Calculated properties

Task: estimate the r2SCAN result for orthorhombic BaAuGa2Si (space group Imm2, No. 44).
Answer: mean Bader atomic volume of barium 24.9 Å³, mean Bader atomic volume of gold 25.5 Å³, mean Bader atomic volume of gallium 18.9 Å³ and mean Bader atomic volume of silicon 20.8 Å³

Q: What does r2SCAN+rVV10 give for monoclinic La4N2Te2S (space group C2/m, No. 12)?
A: The per-axis rms displacement of La atoms from equilibrium at 298 K is 0.085 Å, the per-axis rms displacement of N atoms from equilibrium at 298 K is 0.091 Å, the per-axis rms displacement of Te atoms from equilibrium at 298 K is 0.098 Å and the per-axis rms displacement of S atoms from equilibrium at 298 K is 0.093 Å.